Simulation summary

YMg30CoO32 (yttrium magnesium cobalt oxide) in P4/mmm, No. 123 by r2SCAN+U → mean net atomic charge of Y from Bader analysis 2.12 e, mean net atomic charge of Mg from Bader analysis 1.74 e, mean net atomic charge of Co from Bader analysis 0.68 e, mean net atomic charge of O from Bader analysis -1.72 e
Cu3SeAt in Cm, No. 8 by r2SCAN+rVV10 → mean net atomic charge of Cu from Bader analysis 0.27 e, mean net atomic charge of Se from Bader analysis -0.58 e, mean net atomic charge of At from Bader analysis -0.23 e
Yb2Cr2C3 (ytterbium chromium carbide) in C2/m, No. 12 by r2SCAN meta-GGA → mean net atomic charge of Yb from Bader analysis 1.48 e, mean net atomic charge of Cr from Bader analysis 1.04 e, mean net atomic charge of C from Bader analysis -1.68 e
Rb5Zr2F13 (rubidium zirconium fluoride) in C2/m, No. 12 by r2SCAN meta-GGA → mean net atomic charge of Rb from Bader analysis 0.92 e, mean net atomic charge of Zr from Bader analysis 2.88 e, mean net atomic charge of F from Bader analysis -0.80 e
Tl2PbIn2Cl6 (thallium lead indium chloride) in C2/m, No. 12 by r2SCAN+rVV10 → mean net atomic charge of Tl from Bader analysis 0.74 e, mean net atomic charge of Pb from Bader analysis 1.32 e, mean net atomic charge of In from Bader analysis 0.77 e, mean net atomic charge of Cl from Bader analysis -0.72 e
Ba2(ClO2)4·7H2O in C2/c, No. 15 by r2SCAN+rVV10 → mean net atomic charge of Ba from Bader analysis 1.70 e, mean net atomic charge of H from Bader analysis 0.63 e, mean net atomic charge of Cl from Bader analysis 0.96 e, mean net atomic charge of O from Bader analysis -1.07 e
Ni8Al2Si (nickel aluminum silicide) in C2/m, No. 12 by r2SCAN meta-GGA → mean net atomic charge of Ni from Bader analysis -0.55 e, mean net atomic charge of Al from Bader analysis 2.00 e, mean net atomic charge of Si from Bader analysis 0.39 e
Y3GaC (yttrium gallium carbide) in Pm-3m, No. 221 by r2SCAN meta-GGA → mean net atomic charge of Y from Bader analysis 1.60 e, mean net atomic charge of Ga from Bader analysis -2.39 e, mean net atomic charge of C from Bader analysis -2.40 e
TlCeMo2O8 (thallium cerium molybdenum oxide) in P-3m1, No. 164 by r2SCAN+U → mean net atomic charge of Tl from Bader analysis 0.86 e, mean net atomic charge of Ce from Bader analysis 2.28 e, mean net atomic charge of Mo from Bader analysis 2.76 e, mean net atomic charge of O from Bader analysis -1.08 e
LiTlNd2Mo4O16 in C2/c, No. 15 by r2SCAN meta-GGA → mean net atomic charge of Li from Bader analysis 0.92 e, mean net atomic charge of Tl from Bader analysis 0.89 e, mean net atomic charge of Nd from Bader analysis 2.32 e, mean net atomic charge of Mo from Bader analysis 2.75 e, mean net atomic charge of O from Bader analysis -1.09 e
orthorhombic GeS in Pnma by r2SCAN+rVV10 → mean net atomic charge of Ge from Bader analysis 0.86 e, mean net atomic charge of S from Bader analysis -0.86 e
AmMgH4 (americium magnesium hydride) in Cmc21, No. 36 by r2SCAN meta-GGA → mean net atomic charge of Am from Bader analysis 1.39 e, mean net atomic charge of Mg from Bader analysis 1.65 e, mean net atomic charge of H from Bader analysis -0.76 e
Nb2FePt9 in P4/mmm by r2SCAN meta-GGA → mean net atomic charge of Nb from Bader analysis 1.73 e, mean net atomic charge of Fe from Bader analysis 0.95 e, mean net atomic charge of Pt from Bader analysis -0.49 e
Tm2Fe12P7 (thulium iron phosphide) in P-6, No. 174 by r2SCAN meta-GGA → mean net atomic charge of Tm from Bader analysis 1.63 e, mean net atomic charge of Fe from Bader analysis 0.34 e, mean net atomic charge of P from Bader analysis -1.05 e
C9H8O4S in P-1, No. 2 by r2SCAN+rVV10 → mean net atomic charge of C from Bader analysis 0.32 e, mean net atomic charge of H from Bader analysis 0.23 e, mean net atomic charge of O from Bader analysis -1.24 e, mean net atomic charge of S from Bader analysis 0.21 e
Rh-Pd-Au compound RhPd4Au in C2/m, No. 12 by r2SCAN meta-GGA → mean net atomic charge of Rh from Bader analysis 0.14 e, mean net atomic charge of Pd from Bader analysis 0.00 e, mean net atomic charge of Au from Bader analysis -0.16 e
Cs2LiTiSb2 (cesium lithium titanium antimonide) in Ibam, No. 72 by r2SCAN+rVV10 → mean net atomic charge of Cs from Bader analysis 0.68 e, mean net atomic charge of Li from Bader analysis 0.87 e, mean net atomic charge of Ti from Bader analysis 1.24 e, mean net atomic charge of Sb from Bader analysis -1.74 e
Rb3Mn2Br4Cl3 in Immm, No. 71 by r2SCAN+U+rVV10 → mean net atomic charge of Rb from Bader analysis 0.87 e, mean net atomic charge of Mn from Bader analysis 1.41 e, mean net atomic charge of Br from Bader analysis -0.76 e, mean net atomic charge of Cl from Bader analysis -0.79 e
Co2Si3 (cobalt silicide) in P-3m1, No. 164 by r2SCAN meta-GGA → mean net atomic charge of Co from Bader analysis -0.83 e, mean net atomic charge of Si from Bader analysis 0.55 e
MgAg4Zn3 in Pmm2 by r2SCAN meta-GGA → mean net atomic charge of Mg from Bader analysis 1.51 e, mean net atomic charge of Ag from Bader analysis -0.45 e, mean net atomic charge of Zn from Bader analysis 0.09 e
LaMgAuGe2 (lanthanum magnesium gold germanide) in I-4m2, No. 119 by r2SCAN meta-GGA → mean net atomic charge of La from Bader analysis 1.51 e, mean net atomic charge of Mg from Bader analysis 1.58 e, mean net atomic charge of Au from Bader analysis -1.13 e, mean net atomic charge of Ge from Bader analysis -0.98 e
La2NbRh3As4 (lanthanum niobium rhodium arsenide) in P-4m2, No. 115 by r2SCAN meta-GGA → mean net atomic charge of La from Bader analysis 1.57 e, mean net atomic charge of Nb from Bader analysis 1.01 e, mean net atomic charge of Rh from Bader analysis -0.62 e, mean net atomic charge of As from Bader analysis -0.58 e
SnAsSe4 in C2/m, No. 12 by r2SCAN+rVV10 → mean net atomic charge of Sn from Bader analysis 1.36 e, mean net atomic charge of As from Bader analysis 0.64 e, mean net atomic charge of Se from Bader analysis -0.50 e
VMnCo2 in P4/mmm by r2SCAN meta-GGA → mean net atomic charge of V from Bader analysis 0.89 e, mean net atomic charge of Mn from Bader analysis 0.11 e, mean net atomic charge of Co from Bader analysis -0.50 e
Ti-Co-Sn compound Ti2Co3Sn in P-3m1, No. 164 by r2SCAN meta-GGA → mean net atomic charge of Ti from Bader analysis 1.35 e, mean net atomic charge of Co from Bader analysis -0.86 e, mean net atomic charge of Sn from Bader analysis -0.11 e
Ta2Nb5W5 in C2/m by r2SCAN meta-GGA → mean net atomic charge of Ta from Bader analysis 0.19 e, mean net atomic charge of Nb from Bader analysis 0.48 e, mean net atomic charge of W from Bader analysis -0.56 e
Ba5SiSb2 in Pnma, No. 62 by r2SCAN+rVV10 → mean net atomic charge of Ba from Bader analysis 1.17 e, mean net atomic charge of Si from Bader analysis -2.06 e, mean net atomic charge of Sb from Bader analysis -1.90 e
La-Pt-In compound LaPt4In in F-43m, No. 216 by r2SCAN meta-GGA → mean net atomic charge of La from Bader analysis 1.63 e, mean net atomic charge of Pt from Bader analysis -0.58 e, mean net atomic charge of In from Bader analysis 0.67 e
ordered CaMg0.5Zn1.5Pt2 in P-4m2, No. 115 by r2SCAN meta-GGA → mean net atomic charge of Ca from Bader analysis 1.47 e, mean net atomic charge of Mg from Bader analysis 1.56 e, mean net atomic charge of Pt from Bader analysis -1.32 e, mean net atomic charge of Zn from Bader analysis 0.26 e
LiAlS2 (lithium aluminum sulfide) in Pna21, No. 33 by r2SCAN meta-GGA → mean net atomic charge of Li from Bader analysis 0.89 e, mean net atomic charge of Al from Bader analysis 2.36 e, mean net atomic charge of S from Bader analysis -1.62 e
In-Sn compound In2Sn in Fm-3m, No. 225 by r2SCAN meta-GGA → mean net atomic charge of In from Bader analysis 0.18 e, mean net atomic charge of Sn from Bader analysis -0.37 e
Y-Co-Zn compound Y2CoZn2 in C2/m, No. 12 by r2SCAN meta-GGA → mean net atomic charge of Y from Bader analysis 1.51 e, mean net atomic charge of Co from Bader analysis -1.14 e, mean net atomic charge of Zn from Bader analysis -0.94 e